A15 IrMo₃ was studied in DFT (r2SCAN), where its density equals 13.01 g/cm³, its energy above competing phases equals 75 meV/atom, its cohesive energy equals 6.10 eV/atom and its states at Fermi level equals 1.10 per eV per atom.
Within rev-vdW-DF2, (NO2)SbF6 (Cmmm) is found to have a density of 3.33 g/cm³ and an energy above competing phases of -80 meV/atom.
Within r2SCAN+rVV10, melt-quenched amorphous SiO₂–CaO–Al₂O₃ (72 mol% SiO₂, 20.4 mol% CaO, 7.5 mol% Al₂O₃) (remark: a learned potential made the glass) is found to have a density of 2.520 g/cm³, a Young's modulus of 67.900 GPa, a mean coordination of the cations of 4.318, a mean bond length of 1.836 Å and a formation energy of -3.079 eV/atom.
Within DFT (r2SCAN), a-Zr₄₅Cu₃₆P₁₉ (at.%) (remark: a learned potential made the glass) is found to have a density of 6.816 g/cm³ and a formation energy of -0.545 eV/atom.
Within DFT (r2SCAN), hafnium vanadate (HfV₂O₇) (C2, no. 5) is found to have a density of 4.42 g/cm³, an energy above competing phases of 16 meV/atom and a cohesive energy of 6.45 eV/atom.
Within DFT (r2SCAN), ordered CdSn₀.₅Si₀.₅Sb₂ (I4̄, no. 82) is found to have a density of 5.465 g/cm³, a mean distance to the nearest neighbour of 2.685 Å, a lattice constant a of 6.453 Å, a lattice constant c of 12.53 Å and a mean distance from the Sb site to its 4 nearest neighbours of 2.771 Å.
melt-quenched amorphous Ge₅Si₁₈Se₆₇S₁₀ (at.%) was studied in a learned potential, where its density equals 3.279 g/cm³, its number density equals 30.471 atoms/nm³ and its mean coordination equals 2.462.
Within DFT (r2SCAN), BaMn2As2 (I4/mmm) is found to have a density of 5.64 g/cm³, an energy above competing phases of -183 meV/atom and a cohesive energy of 3.84 eV/atom.
Within DFT (r2SCAN), AlIn₂S₂Se₂ (C2/m, no. 12) is found to have a density of 5.130 g/cm³, a mean distance to the nearest neighbour of 2.595 Å, a lattice constant a of 12.27 Å, a lattice constant b of 3.747 Å, a lattice constant c of 6.845 Å and a β of the conventional cell of 100.1 °.
melt-quenched amorphous SiO₂–Al₂O₃–TiO₂ (80 mol% SiO₂, 8.1 mol% Al₂O₃, 11.9 mol% TiO₂) was studied in r2SCAN+rVV10 (remark: a learned potential made the glass), where its density equals 2.439 g/cm³, its Young's modulus equals 68.272 GPa, its mean coordination of the cations equals 4.068, its mean bond length equals 1.665 Å and its formation energy equals -3.005 eV/atom.
Measurements on CO2 (Pa-3) find a density of 1.56 g/cm³ (cubic, 194 K). Within r2SCAN+rVV10, carbon dioxide (CO₂) (Pa3̄, no. 205) is found to have a density of 1.81 g/cm³, an energy above competing phases of -217 meV/atom and a cohesive energy of 5.85 eV/atom.
melt-quenched amorphous ZnO–WO₃–MgO (70 mol% ZnO, 20 mol% WO₃, 10 mol% MgO) was studied in r2SCAN+rVV10 (remark: a learned potential made the glass), where its density equals 5.910 g/cm³, its Young's modulus equals 77.8 GPa, its mean coordination of the cations equals 4.53, its mean bond length equals 1.961 Å and its formation energy equals -1.91 eV/atom.
Within r2SCAN+rVV10, melt-quenched amorphous Ge₂₂Sb₃₁Se₄₇ (at.%) (remark: a learned potential made the glass) is found to have a density of 5.151 g/cm³, a Young's modulus of 24.956 GPa, a mean coordination of 2.810, a mean bond length of 2.592 Å and a formation energy of -0.111 eV/atom.
Within r2SCAN+rVV10, melt-quenched amorphous Ge₃₈Sb₂₅Se₃₇ (at.%) (remark: a learned potential made the glass) is found to have a density of 5.23 g/cm³.
a-Fe₆₀Co₈B₂₀P₁₂ (at.%) was studied in DFT (r2SCAN) (remark: a learned potential made the glass), where its density equals 7.052 g/cm³, its mean coordination equals 11.69, its mean bond length equals 2.441 Å and its formation energy equals -0.077 eV/atom.
Within DFT (r2SCAN), Ir₂La₅O₁₂ (C2/m, no. 12) is found to have a density of 7.20 g/cm³, an energy above competing phases of -24 meV/atom and a cohesive energy of 6.39 eV/atom.
Nb4Ni4SiGe3 (I4mm) was studied in DFT (r2SCAN), where its density equals 8.391 g/cm³, its mean distance to the nearest neighbour equals 2.435 Å, its lattice constant a equals 5.097 Å, its lattice constant c equals 12.99 Å, its mean distance from Si to its 4 nearest neighbours equals 2.297 Å and its mean distance from Ge to its 4 nearest neighbours equals 2.365 Å.
BGa₃N₂P₂ (P3m1, no. 156) was studied in DFT (r2SCAN), where its density equals 4.717 g/cm³, its mean distance to the nearest neighbour equals 1.924 Å, its lattice constant a equals 3.342 Å, its lattice constant c equals 11.28 Å and its mean distance from the Ga site to its first shell of neighbours equals 2.015 Å.
Within PBE0, Ba17SrCa9O27 (P3m1) is found to have a density of 5.37 g/cm³ and an energy above competing phases of 86 meV/atom.
amorphous Y37Si33Al30 oxynitride with 15% N was studied in r2SCAN+rVV10 (remark: a learned potential made the glass), where its density equals 3.85 g/cm³.
In experiments on GaMn3 (I4/mmm), the density is 7184 kg/m³ (tetragonal, 300 K, from X-ray cell). GaMn₃ (I4/mmm, no. 139) was studied in DFT (r2SCAN), where its density equals 6.76 g/cm³, its energy above competing phases equals 9 meV/atom and its cohesive energy equals 3.29 eV/atom.
Within rVV10, C₄H₁₀O (P1, no. 1) is found to have a density of 1.106 g/cm³ and a mean distance to the nearest neighbour of 1.087 Å.
Cu2CoSbO5 (P-1) was studied in r2SCAN+U+rVV10, where its density equals 5.92 g/cm³ and its energy above competing phases equals 124 meV/atom.
C₃Ta₂Ti (Immm, no. 71) was studied in DFT-PBEsol, where its density equals 11.62 g/cm³, its energy above competing phases equals -3 meV/atom and its states at Fermi level equals 0.30 per eV per atom.
Within DFT (r2SCAN), BeLiN (Cmce, no. 64) is found to have a density of 1.90 g/cm³, an energy above competing phases of 75 meV/atom and a cohesive energy of 4.31 eV/atom.
Within r2SCAN+rVV10, melt-quenched amorphous TiO₂–Al₂O₃–HfO₂–SrO (35.1 mol% TiO₂, 17 mol% Al₂O₃, 29.2 mol% HfO₂, 18.7 mol% SrO) (remark: a learned potential made the glass) is found to have a density of 5.206 g/cm³, a Young's modulus of 99.599 GPa, a mean coordination of the cations of 5.661, a mean bond length of 2.085 Å and a formation energy of -3.411 eV/atom.
Within r2SCAN+rVV10, melt-quenched amorphous Ge₄₂Te₂₀S₃₈ (at.%) (remark: a learned potential made the glass) is found to have a density of 4.03 g/cm³.
InOSc₃ (Pm3̄m, no. 221) was studied in r2SCAN+rVV10, where its density equals 5.11 g/cm³, its energy above competing phases equals -34 meV/atom, its cohesive energy equals 5.28 eV/atom and its states at Fermi level equals 0.64 per eV per atom.
Within r2SCAN+rVV10, melt-quenched amorphous Ag₁₂Ge₁₄Te₅₅Se₁₉ (at.%) (remark: a learned potential made the glass) is found to have a density of 5.795 g/cm³, a Young's modulus of 24.861 GPa, a mean coordination of 3.063, a mean bond length of 2.717 Å and a formation energy of 0.021 eV/atom.
Within DFT (r2SCAN), amorphous Fe45B30Co25 (remark: a learned potential made the glass) is found to have a density of 7.460 g/cm³, a mean coordination of 11.815, a mean bond length of 2.387 Å and a formation energy of -0.031 eV/atom.
Within DFT (r2SCAN), Sc5ZrCu4 (P4/mmm) is found to have a density of 5.17 g/cm³, an energy above competing phases of 20 meV/atom, a cohesive energy of 4.35 eV/atom and a states at Fermi level of 0.74 per eV per atom.
Within DFT (r2SCAN), SrVO3 (P63/mmc) is found to have a density of 5.35 g/cm³, an energy above competing phases of 20 meV/atom, a cohesive energy of 6.02 eV/atom and a states at Fermi level of 0.25 per eV per atom.